Simulation summary

crystal; symmetry; theory; remark; energy relative to the Fm-3m ordering [meV per atom]
HgSnBi2; Pm-3m, cubic; DFT-LDA; doubtful: it includes the strain energy of another functional's geometry; 32.36